{"compound": "AgLuTe2", "space_group": "P-4n2", "method": "r²SCAN", "density [g/cm³]": 7.60, "cohesive energy [eV/atom]": 3.90, "expt.": "AgLuTe2 (trigonal, CuScS2 type, P3m1): density 8.06 g/cm³ (X-ray)"}
{"compound": "F3HfORb", "space_group": "#11", "method": "r²SCAN", "density [g/cm³]": 7.06, "cohesive energy [eV/atom]": 5.67}
{"compound": "intermetallic ThGa", "space_group": "#141", "method": "GGA-PBE", "density [g/cm³]": 9.72, "cohesive energy [eV/atom]": 4.97, "states at Fermi level [per eV per atom]": 1.10}
{"compound": "Br4SSnTl4", "space_group": "#6", "method": "r²SCAN+rVV10", "density [g/cm³]": 6.79, "cohesive energy [eV/atom]": 2.99}
{"compound": "calcium hexaborate (CaB6O10)", "space_group": "#6", "method": "r²SCAN", "density [g/cm³]": 2.79, "energy above competing phases [meV/atom]": 131, "cohesive energy [eV/atom]": 6.58, "expt.": "CaB6O10 (P21/c): density 2.546 g/cm³ (single crystal, X-ray density, X-ray diffraction)"}
{"compound": "LiThSi", "space_group": "I4/mmm", "system": "no spin", "method": "r²SCAN", "density [g/cm³]": 6.48, "cohesive energy [eV/atom]": 4.51, "states at Fermi level [per eV per atom]": 0.57}
{"compound": "Hf5SbTe4", "space_group": "#38", "method": "rev-vdW-DF2", "density [g/cm³]": 10.84, "states at Fermi level [per eV per atom]": 0.35}
{"compound": "Li2O4Sb2Th3", "space_group": "#139", "method": "r²SCAN", "density [g/cm³]": 8.29, "energy above competing phases [meV/atom]": -14, "cohesive energy [eV/atom]": 6.12}
{"compound": "cesium scandium oxide (CsScO2)", "space_group": "#33", "method": "r²SCAN", "density [g/cm³]": 4.14, "energy above competing phases [meV/atom]": -20, "cohesive energy [eV/atom]": 5.52}
{"compound": "Rb2Mn3Te4", "space_group": "P42/mcm", "method": "r²SCAN+rVV10", "density [g/cm³]": 4.79, "energy above competing phases [meV/atom]": 5, "cohesive energy [eV/atom]": 3.36}
{"compound": "cobalt protactinium oxide (CoPa2O6)", "space_group": "#15", "method": "r²SCAN+U", "density [g/cm³]": 9.10, "energy above competing phases [meV/atom]": 6}
{"compound": "silver manganese chloride (AgMnCl4)", "space_group": "#43", "method": "r²SCAN+U", "density [g/cm³]": 3.67, "energy above competing phases [meV/atom]": 24, "states at Fermi level [per eV per atom]": 0.50}
{"compound": "cobalt nickel nitride (Co3Ni3N2)", "space_group": "#149", "system": "superlattice, 2/2 stacking", "method": "GGA-PBEsol", "density [g/cm³]": 8.456, "mean distance to the nearest neighbour [Å]": 1.842, "lattice constant a [Å]": 4.491, "lattice constant c [Å]": 8.566, "mean distance from Ni to its 2 nearest neighbours [Å]": 1.865, "mean distance from Co to its 2 nearest neighbours [Å]": 1.841}
{"compound": "intermetallic SrPb2Bi2", "space_group": "#166", "method": "r²SCAN+rVV10", "density [g/cm³]": 8.50, "energy above competing phases [meV/atom]": 0, "cohesive energy [eV/atom]": 3.08, "states at Fermi level [per eV per atom]": 0.04}
{"compound": "GdS2", "space_group": "P4/nmm", "method": "GGA-PBE", "density [g/cm³]": 6.03, "energy above competing phases [meV/atom]": 60, "cohesive energy [eV/atom]": 4.96, "states at Fermi level [per eV per atom]": 0.16, "expt.": "GdS2 (phase not stated): density 5.98 g/cm³ (x-ray)"}
{"compound": "Gd2IrIn8", "space_group": "P4/mmm", "method": "r²SCAN", "density [g/cm³]": 9.07, "energy above competing phases [meV/atom]": -3, "cohesive energy [eV/atom]": 3.63, "states at Fermi level [per eV per atom]": 0.34}
{"compound": "beryllium thorium oxide (BeThO3)", "space_group": "#221", "method": "r²SCAN", "density [g/cm³]": 9.94, "energy above competing phases [meV/atom]": 395, "cohesive energy [eV/atom]": 6.96}
{"compound": "AsCaFeO5", "space_group": "#15", "method": "r²SCAN", "density [g/cm³]": 4.31, "energy above competing phases [meV/atom]": 16, "cohesive energy [eV/atom]": 5.05}
{"compound": "bismuth telluride (Bi8Te3)", "space_group": "#166", "method": "vdW-DF3-opt2", "density [g/cm³]": 8.84, "energy above competing phases [meV/atom]": 15, "states at Fermi level [per eV per atom]": 0.05}
{"compound": "Ca3S2Se", "space_group": "#164", "method": "r²SCAN", "density [g/cm³]": 3.03, "energy above competing phases [meV/atom]": 6, "cohesive energy [eV/atom]": 4.86}
{"compound": "Ge3SeS2", "space_group": "P3m1", "method": "r²SCAN", "density [g/cm³]": 4.48, "cohesive energy [eV/atom]": 3.51}
{"compound": "barium actinium phosphide (BaAc2P2)", "space_group": "#129", "method": "GGA-PBE", "density [g/cm³]": 5.71, "energy above competing phases [meV/atom]": 12, "cohesive energy [eV/atom]": 4.42, "states at Fermi level [per eV per atom]": 0.64}
{"compound": "Mn2TlSbTe", "space_group": "Cmcm", "method": "r²SCAN", "density [g/cm³]": 6.57, "energy above competing phases [meV/atom]": 10, "cohesive energy [eV/atom]": 3.01}
{"compound": "intermetallic LaIr2Be2", "space_group": "#139", "method": "r²SCAN", "density [g/cm³]": 10.75, "cohesive energy [eV/atom]": 5.83, "states at Fermi level [per eV per atom]": 0.38}